DFT results

* LaZn2Ga2 (space group I4/mmm): DFT (r2SCAN) real part of the dielectric function at 633 nm 3.7, imaginary relative permittivity (2nk) at 633 nm 23